{"formula": "tetragonal MgV2O4", "sg": "I41/a, #88", "case": "vanadium 2p core state, reference: vanadium, in space group 229", "xc": "DFT (r2SCAN)", "initial-state term of the binding energy shift ΔE_B [eV]": 0.40}